In6TeS5 (space group Cm) / r2SCAN+D3(BJ) / mean distance from Te to its 3 nearest neighbours 2.799 Å / mean distance from S to its 3 nearest neighbours 2.533 Å